At the Boltzmann equation in the hybrid HSE06 level, Cs2Te3 (No. 36) shows an off-diagonal fraction κOD/κL at 300 K from phonon Boltzmann transport at the HSE06 level of 26.62 %, a κL,max/κL,min at 300 K (HSE06, BTE) of 1.21, a lattice thermal conductivity along the least conductive direction at 300 K (BTE, HSE06) of 0.24 W/mK, a phonon ⟨Γ/ω⟩ at 300 K (HSE06, BTE) of 5.86 % and a κl,avg (HSE06, T = 300 K) of 0.259 W/mK.
According to Boltzmann equation in the hybrid HSE06, ScGaB2O6 (No. 148) has an off-diagonal fraction κOD/κL at 300 K from phonon Boltzmann transport at the HSE06 level of 3.00 %, a κL,max/κL,min at 300 K (HSE06, BTE) of 1.19, a lattice thermal conductivity along the least conductive direction at 300 K (BTE, HSE06) of 12.24 W/mK, a phonon ⟨Γ/ω⟩ at 300 K (HSE06, BTE) of 1.20 % and a κl,avg (HSE06, T = 300 K) of 13.8 W/mK.